First-principles data

SrC2 (space group R-3m) by r2SCAN, harmonic, at constant volume => isochoric heat capacity at 298 K from r2SCAN harmonic lattice dynamics 60.9 J/(mol K)
V2Mn3Al (space group Cmmm) by PBEsol+DMFT => coefficient of the T-linear term in the electronic heat capacity 49.806 mJ/(mol K²)
BaIrO3 (space group P63mc) by r²SCAN => E_above_hull 10 meV/atom, cohesive energy per atom 5.35 eV/atom, total DOS at the Fermi energy 0.49 per eV per atom, bare Sommerfeld coefficient 5.70 mJ/(mol K²), density 8.51 g/cm³, E_form (SOC) -1.836 eV/atom [measured: BaIrO3 (3C): Sommerfeld coefficient 6.85 mJ/(mol K²) (low-temperature specific heat); BaIrO3 (9R, C2/m): density 8.84 g/cm³ (crystallographic density)]
K2ThCl6 (space group P-62m) by r2SCAN+rVV10, harmonic => ratio of the frequencies just above and just below the lowest phonon gap in r2SCAN (1 for a gapless spectrum) 1, phonon zero-point energy computed with the r2SCAN functional 27.5 meV/atom, vib. entropy (298 K, r2SCAN) 330.3 J/(mol K)
VZn15 (space group P-6m2) by r²SCAN => E_above_hull 21 meV/atom, cohesive energy per atom 1.68 eV/atom, total DOS at the Fermi energy 0.26 per eV per atom, bare Sommerfeld coefficient 9.9 mJ/(mol K²), density 7.54 g/cm³
KEu4F10 (space group I4/m) by r²SCAN => E_above_hull 0.0 meV/atom, cohesive energy per atom 5.28 eV/atom, total DOS at the Fermi energy 1.10 per eV per atom, bare Sommerfeld coefficient 38.8 mJ/(mol K²), density 5.75 g/cm³
Nb2ZnAl3 (space group P63/mmc) by PBEsol+DMFT => coefficient of the T-linear term in the electronic heat capacity 4.626 mJ/(mol K²)
Ca2IrN2 (space group I4/mmm) by r²SCAN => E_above_hull 2 meV/atom, total DOS at the Fermi energy 0.39 per eV per atom, bare Sommerfeld coefficient 4.65 mJ/(mol K²), density 6.21 g/cm³, E_form (SOC) -0.811 eV/atom
LaNiAs2 (space group P4/nmm), +2% equibiaxial strain in (001), other strain components zero by PBEsol+DMFT => coefficient of the T-linear term in the electronic heat capacity 7.496 mJ/(mol K²)
TiTa2Co9 (space group P-3m1) by a learned potential, harmonic, on a structure that the potential relaxed and DFT didn't => MLIP ratio of the top to the bottom of the first phonon gap (1 if gapless) 1, ZPE (MLIP) 37.5 meV/atom, vibrational entropy at 298 K by a learned potential 336 J/(mol K)
LaY2H6 (space group I4/mmm) by r2SCAN, harmonic, at constant volume => isochoric heat capacity at 298 K from r2SCAN harmonic lattice dynamics 103.5 J/(mol K)
In4N3P (space group Cm) by PBEsol => frequency of the lowest Γ-point optical mode (negative values denote imaginary frequencies) 53.95 1/cm, mean coefficient of linear thermal expansion at room temperature 4.064 ppm/K, thermodynamic Grüneisen parameter γ_th at room temperature 0.658, heat capacity at constant pressure (300 K) 166.56 J/(mol K), S_298.15 209.76 J/(mol K)